Computed values

the study of a defect in HSE06 (with r2SCAN's lattice and size correction) predicts that substitutional fluorine on the oxygen site (FO) in CaHf(BO3)2 [No. 148] has a HSE06 defect acceptor level above the VBM of 5.42 eV, a deepest defect level from the nearest band edge (HSE06) of 1.58 eV and an impurity donor depth below the bottom of the conduction band with the HSE06 hybrid functional of 1.58 eV.